First-principles data

At the HSE06 level, Ba4Nb3O12 (P63mc) shows a calculated band gap in one spin channel of 4.65 eV. According to HSE06, FrRu2O8 (R-3m) has a calculated band gap in one spin channel of 3.79 eV. At the HSE06 level, AgNi4S8 (F-43m) shows a calculated band gap in one spin channel of 1.11 eV. At the HSE06 level, MnV3Se6 (R3) shows a calculated band gap in one spin channel of 1.56 eV.